Calculated properties

Within DFT (r2SCAN), Nb5Rh6Pd (Immm) is found to have a closest Nb–Rh contact distance of 2.71 Å, a closest Rh–Pd contact distance of 2.75 Å and a nearest-neighbour Nb–Nb distance of 2.76 Å. BaSrZnSe3 (Pnma, no. 62) was studied in r2SCAN+rVV10 shifted to the HSE06 gap, where its static index of refraction (electronic only) equals 2.36, its electronic dielectric constant equals 5.55, its 589 nm refractive index equals 2.49, its birefringence Δn at long wavelengths equals 0.005, its birefringence (λ = 589 nm) equals 0.008 and its Abbe's number equals 13. Within r2SCAN+rVV10, SrYAgTeSe2 (Cmcm) is found to have an Ag-site Vzz of 3.67 ×10²¹ V/m², a quadrupole asymmetry parameter for silver of 0.13, a Sr-site Vzz of -2.70 ×10²¹ V/m², a quadrupole asymmetry parameter for strontium of 0.48, a magnitude of CQ(Sr) of 19.9 MHz and a highest-frequency Sr NQR line of 3.26 MHz. Within DFT (r2SCAN), La2Zn6Si3 (P-62m, no. 189) is found to have an Im ε_inter at ħω = 3 eV of 22 and an Im ε_inter at ħω = 5 eV of 8.4.